{"compound": "RbCrV₂O₇", "space_group": "P2/c, monoclinic", "method": "r2SCAN+U", "unit cell volume (22 atoms) [Å³]": 275.9}
{"compound": "FePtCr2RhTe4", "space_group": "P3m1", "method": "DFT-r2SCAN", "unit cell volume (9 atoms) [Å³]": 221.1}
{"compound": "Sc₂Ti₄Sn₃C₃", "space_group": "C2/c, monoclinic", "method": "DFT-r2SCAN", "unit cell volume [Å³]": 761.8, "number of formula units Z": 4}
{"compound": "EuSb₂O₄I", "space_group": "P4/mmm, tetragonal", "method": "DFT-HSE06", "unit cell volume [Å³]": 140.1, "number of atoms in the cell": 8}
{"compound": "Mg₅Ti₂Nb₂C₃O₆", "space_group": "P6₃/mmc, hexagonal", "method": "DFT-r2SCAN", "unit cell volume [Å³]": 361.4, "number of atoms in the cell": 36}
{"compound": "C₂₄H₂₀BCs", "space_group": "I4̄2m, tetragonal", "method": "r2SCAN+rVV10", "unit cell volume (92 atoms) [Å³]": 1010}
{"compound": "Cs₂KLa₃Te₃Se₃", "space_group": "P1, triclinic", "method": "DFT-PBEsol", "unit cell volume [Å³]": 446.9, "number of atoms in the cell": 12, "volume per atom [Å³]": 37.24}
{"compound": "AgZn₂GaS₄", "space_group": "C2, monoclinic", "method": "DFT-PBEsol", "unit cell volume [Å³]": 320.9, "number of formula units Z": 2, "volume per atom [Å³]": 20.06}
{"compound": "TaRhNi₄", "space_group": "F4̄3m, cubic", "method": "r2SCAN+rVV10", "unit cell volume (Z = 4) [Å³]": 283.2}
{"compound": "K₂LiNp₃S₈", "space_group": "P1, triclinic", "method": "r2SCAN+rVV10", "unit cell volume (Z = 1) [Å³]": 418.9}
{"compound": "Ag₁₂Al₅In", "space_group": "P6̄2m, hexagonal", "method": "DFT-PBEsol", "unit cell volume (Z = 1) [Å³]": 296.8, "volume per atom [Å³]": 16.49}
{"compound": "SrCuSF", "space_group": "P4/nmm, tetragonal", "method": "PET-MAD-S 1.6 (machine-learned potential)", "unit cell volume [Å³]": 134.3, "number of atoms in the cell": 8}
{"compound": "Y-124 (Ba₂YCu₄O₈)", "method": "DFT-HSE06", "unit cell volume [Å³]": 409.2, "number of atoms in the cell": 30}
{"compound": "CsGeBrCl2", "space_group": "P31", "method": "r2SCAN+rVV10", "unit cell volume [Å³]": 483.9, "number of formula units Z": 3, "volume per atom [Å³]": 32.26}
{"compound": "LaTaN₂O", "space_group": "Fmm2, orthorhombic", "method": "MACE-MPA-0 (machine-learned potential)", "unit cell volume (Z = 8) [Å³]": 535.2}
{"compound": "CsCl-type IrAl", "method": "CHGNet 0.3.0 (machine-learned potential)", "unit cell volume (2 atoms) [Å³]": 27.45}
{"compound": "Y₂Ni₃", "space_group": "Cmce, orthorhombic", "method": "DFT-r2SCAN", "unit cell volume [Å³]": 346.0, "number of atoms in the cell": 20}
{"compound": "Hf₂NbN₂", "space_group": "R3̄m, rhombohedral", "method": "DFT-HSE06", "unit cell volume (hexagonal axes) [Å³]": 201.2, "number of formula units Z": 3}
{"compound": "PdNi₃", "space_group": "Pmmm, orthorhombic", "method": "PET-OMat-S (machine-learned potential)", "unit cell volume [Å³]": 48.03, "number of formula units Z": 1}
{"compound": "AuBi₂", "space_group": "Pa3̄, cubic", "method": "r2SCAN+rVV10", "unit cell volume [Å³]": 333.2, "number of atoms in the cell": 12}
{"compound": "MgCdTe₂", "space_group": "P4̄m2, tetragonal", "method": "revPBE", "unit cell volume [Å³]": 146.9, "number of formula units Z": 1, "volume per atom [Å³]": 36.72}
{"compound": "In3GaAlSb5", "space_group": "R3m", "method": "DFT-PBEsol", "unit cell volume (hexagonal axes) [Å³]": 968.5, "number of atoms in the cell": 30}
{"compound": "In2MoO6", "space_group": "P42/mnm", "method": "DFT-r2SCAN", "unit cell volume (18 atoms) [Å³]": 221.4}
{"compound": "InGaPAs", "space_group": "Cm, monoclinic", "method": "DFT (LDA)", "unit cell volume (16 atoms) [Å³]": 376.7}